Simulation summary

## LaMgIrIn3 (Pmma)
DFT (r2SCAN) results
mean interband ε2 from 800 to 2500 nm: 22

## Hg2Ge2AsP3 (C2), valence-band holes
r2SCAN + spin-orbit coupling results
remark: The undoped crystal's own electrons and holes change the coefficient by 10 μV/K or more up to 10¹⁸ per cm³ at 300 K, up to 10¹⁹ at 600 K and up to 10¹⁹ at 900 K, and the second set's often at heavier doping and lower temperature too. Those values, of which some even have their sign reversed, hang on the gap, and on giving electrons and holes the same relaxation time. r2SCAN usually makes a gap too narrow. HSE06 gives these bands a gap of 0.49 eV
Seebeck coefficient at 300 K (doping 1e+18 per cm³): 271 μV/K
Seebeck coefficient at 300 K (doping 1e+19 per cm³): 166 μV/K
Seebeck coefficient at 300 K (doping 1e+20 per cm³): 90 μV/K
Seebeck coefficient at 300 K (doping 1e+21 per cm³): 41 μV/K

## YCo2In5 (Immm)
DFT (r2SCAN) results
field gradient Vzz (Y): 7.96 ×10²¹ V/m²
field gradient's asymmetry (Y): 0.05
field gradient Vzz (Co): 7.18 ×10²¹ V/m²
field gradient's asymmetry (Co): 0.21
quadrupole coupling size (Co): 72.9 MHz
highest NQR line (Co): 15.6 MHz

## NbW5Mo2 (I4/mmm), scandium replacing niobium (Sc_Nb), 1 out of 4
DFT (PBEsol) results
substitution energy: 0.69 eV